Cs₃TlCa₂Cl₉ (space group P3̄m1) by r2SCAN+rVV10 shifted to the HSE06 gap => calculated absorption threshold measured from the band-gap energy 0.15 eV, direct optical absorption onset E_onset at 10 μm⁻¹ 1.06 eV, α_direct at λ = 589 nm 0.00 per μm, theoretical maximum power conversion efficiency of a 0.5 μm thick solar cell from direct absorption 2.6 %
MgZrSe₂ (space group P6₃/mmc) by r²SCAN (remark: doubtful) => hole effective mass mh* harmonically averaged over directions 0.384 mₑ
crystalline Zr₃Ti/HfSiO₄ gate stack, with 4.5 O/nm² at the interface by r2SCAN with HSE06 band edges (remark: a learned potential made the glass; doubtful) => φBp 4.857 eV
PbHfSiO₅ (space group C2/c), +0.75% biaxial strain in the (100) plane by r²SCAN => maximum distance from O to its first-shell neighbors 2.008 Å, ε⊥ (normal to the (100) plane) -0.333 %
Ta₂Cr₃Co (space group R3̄m) by r²SCAN => Ta 5d partial density of states at the Fermi level per eV per Ta atom 0.57, Cr 3d partial density of states at the Fermi level per eV per Cr atom 0.70, Co 3d partial density of states at the Fermi level per eV per Co atom 0.73
BaPtO₃ (space group Pm3̄m) by r²SCAN => modulus of rigidity (G) 72 GPa, Young modulus 188 GPa
SrSnSi3O9 (space group P-6c2), electrons by HSE06+SOC => S (900 K, doping 1e+18 cm⁻³) -547 uV/K, S (900 K, doping 1e+19 cm⁻³) -350 uV/K, S (900 K, doping 1e+20 cm⁻³) -168 uV/K
TmRh2Si2 (space group I4/mmm) by r²SCAN => R(450 nm) 44 %, R(550 nm) 55 %, R(633 nm) 58 %, R(650 nm) 59 %